Calculated properties

C₁₆H₁₉N₂Sb (#2) was studied in HSE06 hybrid DFT, where its computed E_gap equals 3.02 eV.
Within HSE06 hybrid DFT, MgPbSnTe3 (P3m1) (+1.5% uniaxial strain along [0001]) is found to have a computed E_gap of 0.31 eV.
Within HSE06 hybrid DFT, KLiAgSbSe4 (I-4) is found to have a computed E_gap of 1.56 eV.
Within HSE06 hybrid DFT, MgO₆Ru₂ (#136) is found to have a computed E_gap of 1.34 eV.